DFT results

[PET-OMAD-S (machine-learned potential)] Y3Rh2Ag [P4/mmm], ε_biax = +1.5% in the (001) plane: lowest zone-center optical phonon frequency (negative if imaginary) = 55.19 1/cm
[LDA] BiCuO2 [P63/mmc]: lowest zone-center optical phonon frequency (negative if imaginary) = 16.55 1/cm
[BEEF-vdW] In3Al2AsSb4 [R3m], -1.5% biaxial strain in the (0001) plane, other dimensions held: lowest zone-center optical phonon frequency (negative if imaginary) = 24.67 1/cm
[PBEsol] RbCrF6 [R-3], (0001)-plane biaxial strain: -3.6%, cell clamped out of plane: lowest zone-center optical phonon frequency (negative if imaginary) = 72.77 1/cm
[LDA] inverse perovskite Sr3SnO: lowest zone-center optical phonon frequency (negative if imaginary) = 85.24 1/cm
[r2SCAN] beta-Sn, -0.5% uniaxial deformation along [001]: lowest zone-center optical phonon frequency (negative if imaginary) = 47.95 1/cm
[PBEsol] LuO2 [P-1]: lowest zone-center optical phonon frequency (negative if imaginary) = 57.08 1/cm
[PBEsol] Ba3HfZrTiO9 [P3m1], ε_biax = +1% in the (0001) plane: lowest zone-center optical phonon frequency (negative if imaginary) = 83.38 1/cm
[SevenNet-l3i5 (machine-learned potential)] Au3Ag2 [C2/m], ε_biax = +1.2% in the (001) plane: lowest zone-center optical phonon frequency (negative if imaginary) = 57.58 1/cm
[PET-OMAD-S (machine-learned potential)] Sc3HgGa2 [P4/mmm]: lowest zone-center optical phonon frequency (negative if imaginary) = 70.63 1/cm
[rVV10] F [R-3m], at a pressure of 6 GPa: lowest zone-center optical phonon frequency (negative if imaginary) = 63.45 1/cm
[SevenNet-l3i5 (machine-learned potential)] La3Cu [P4/mmm] (remark: doubtful: it relaxed to a cell whose proportions differ from the given one's by over 8%): lowest zone-center optical phonon frequency (negative if imaginary) = 35.05 1/cm
[rev-vdW-DF2] LiI [P-3m1], +0.5% uniaxial deformation along [1-100]: lowest zone-center optical phonon frequency (negative if imaginary) = 47.46 1/cm
[r2SCAN] SiO2 [C2221]: lowest zone-center optical phonon frequency (negative if imaginary) = 51.73 1/cm, mean electronic dielectric constant ε∞ = 2.153, direction-averaged n(0) = 1.467; vs measured: SiO2 (amorphous): electronic permittivity = 2.15 (high-frequency dielectric constant); SiO2 (amorphous, fused quartz): refractive index = 1.46 (visible)
[rVV10] trigonal Se: lowest zone-center optical phonon frequency (negative if imaginary) = 113.5 1/cm, mean κ_lat (T = 300 K) = 2.664 W/mK, κL along the c axis at 300 K = 4.952 W/mK, directionally averaged lattice thermal conductivity at 300 K without isotope scattering = 2.720 W/mK; vs measured: thermal conductivity = 0.02 W/(cm K) (hexagonal, 300 K), thermal conductivity = 4.52 W/(m K) (A8, along c)
[HSE06] Ta2V5 [I4/mmm], at the lattice parameters of Ta2Nb5: lowest zone-center optical phonon frequency (negative if imaginary) = -66.12 1/cm
[PBEsol] Cd6ZrO8 [Fm-3m]: lowest zone-center optical phonon frequency (negative if imaginary) = 52.28 1/cm
[HSE06] Pd5Si [R32]: lowest zone-center optical phonon frequency (negative if imaginary) = -61.39 1/cm
[BEEF-vdW] gamma-TiAl [P4/mmm], -1% uniaxial strain along [001]: lowest zone-center optical phonon frequency (negative if imaginary) = 269.9 1/cm
[LDA] Ga2AlP2Sb [Cm]: lowest zone-center optical phonon frequency (negative if imaginary) = 70.26 1/cm
[PET-OMAD-S+D3(BJ) (machine-learned potential)] tetradymite-type Sb2SeTe2 [R-3m], +2.25% shear strain between [1-100] and [0001]: lowest zone-center optical phonon frequency (negative if imaginary) = 49.26 1/cm
[SevenNet-0 (machine-learned potential)] ZnPd2In [P4/mmm]: lowest zone-center optical phonon frequency (negative if imaginary) = 65.63 1/cm
[PBEsol] SrMgLa2 [Pmm2]: lowest zone-center optical phonon frequency (negative if imaginary) = 31.62 1/cm
[PET-MAD-S 1.6 (machine-learned potential)] Cs5CuSbAs [R3m]: lowest zone-center optical phonon frequency (negative if imaginary) = 31.91 1/cm